Q: What does DFT (LDA) give for Sn$_6$C$_5$Ge (space group P31m, no. 157)?
A: The conventional cell volume (12 atoms) is 210.4 Å³ and the volume per atom is 17.54 Å³.

Task: estimate the hybrid DFT (HSE06) result for Al$_6$Ga$_2$Mn (space group P-62m, no. 189).
Answer: volume of the unit cell (9 atoms) 140.1 Å³

Q: What does PBE+D3(BJ) give for Tl2Ga2SSe3 (space group P3m1)?
A: The volume of the unit cell is 214.0 Å³ and the number of formula units Z is 1.

Task: estimate the DFT (r2SCAN) result for Lu7BiO12 (space group C2/c).
Answer: cell volume (Z = 4) 1142 Å³ and volume per atom 14.27 Å³

Task: estimate the DFT (PBEsol) result for SnSi$_4$CGe$_4$ (space group R3m, no. 160).
Answer: unit-cell volume (hexagonal axes) 606.3 Å³ and number of formula units Z 3

Task: estimate the r²SCAN+rVV10 result for Mg$_4$TeSe$_3$ (space group P-43m, no. 215).
Answer: volume of the unit cell 222.1 Å³, number of formula units Z 1 and volume per atom 27.76 Å³

Task: estimate the r²SCAN+rVV10 result for Nb2OF8 (space group P2/c).
Answer: unit cell volume 623.5 Å³ and number of formula units Z 4

Task: estimate the DFT (r2SCAN) result for chromium sulfur bromide (space group Pmmn, no. 59).
Answer: unit cell volume (6 atoms) 141.2 Å³

Q: What does EAM (force field) give for CoPt2Cu (space group C2/m)?
A: The unit cell volume (Z = 2) is 103.0 Å³.

Task: estimate the revPBE result for indium(III) antimonide.
Answer: unit cell volume 299.9 Å³ and number of atoms in the cell 8

Q: What does DFT (r2SCAN) give for Ti3W13 (space group R-3m)?
A: The conventional cell volume (hexagonal axes) is 757.9 Å³ and the number of atoms in the cell is 48.

Task: estimate the PET-OMat-S (machine-learned potential) result for inverse Heusler CoMn$_2$Si.
Answer: unit cell volume 178.4 Å³, number of formula units Z 4 and volume per atom 11.15 Å³

Q: What does r²SCAN+rVV10 give for SrNa$_2$C (space group Fm-3m, no. 225)?
A: The volume of the conventional unit cell is 298.4 Å³ and the number of atoms in the cell is 16.

Q: What does DFT (r2SCAN) give for Pt2InSb (space group P-6m2)?
A: The unit cell volume is 81.56 Å³ and the number of formula units Z is 1.

Q: What does EAM (force field) give for AlCu (space group Pm-3m, no. 221)?
A: The cell volume V is 22.91 Å³ and the number of formula units Z is 1.

Task: estimate the PET-MAD-S 1.6 (machine-learned potential) result for Hg$_4$S$_3$Te (space group Pmn2$_1$, no. 31).
Answer: unit cell volume 451.6 Å³ and number of atoms in the cell 16

Task: estimate the PET-MAD-S 1.6 (machine-learned potential) result for Al7InN4P4 (space group Cm).
Answer: volume of the unit cell 491.3 Å³ and number of atoms in the cell 32

Task: estimate the MACE-MPA-0 (machine-learned potential) result for chalcopyrite lithium selenogallate.
Answer: cell volume 386.9 Å³ and number of formula units Z 4

Task: estimate the PW91 result for Ga$_2$InAs$_3$ (space group P3m1, no. 156).
Answer: conventional cell volume (Z = 1) 156.0 Å³

Q: What does SevenNet-l3i5 (machine-learned potential) give for CdBa$_2$H$_6$ (space group I4/mmm, no. 139)?
A: The unit cell volume (18 atoms) is 272.9 Å³ and the volume per atom is 15.16 Å³.

Q: What does PET-OMat-S (machine-learned potential) give for HfGe (space group Pnma, no. 62)?
A: The unit-cell volume (8 atoms) is 148.4 Å³.

Q: What does DFT (PBEsol) give for InSr (space group Pm-3m, no. 221)?
A: The volume of the unit cell is 64.05 Å³ and the number of atoms in the cell is 2.

Q: What does hybrid DFT (HSE06) give for ZnCuRu$_2$ (space group P4mm, no. 99)?
A: The unit cell volume (Z = 1) is 52.40 Å³.

Task: estimate the DFT (r2SCAN) result for KCsH$_2$I$_4$ (space group I422, no. 97).
Answer: unit cell volume 631.5 Å³, number of atoms in the cell 16 and volume per atom 39.47 Å³